At the DFT (r2SCAN) level, the 99Ru Mössbauer spectrum of Ru₅V₂HfB₂ in #127 shows a ⟨δ⟩ relative to Ru metal of -0.13 mm/s.

At the DFT (r2SCAN) level, the 99Ru Mössbauer spectrum of AlRu₃Sc₂ in #65 shows a ⟨δ⟩ relative to Ru metal of -0.25 mm/s.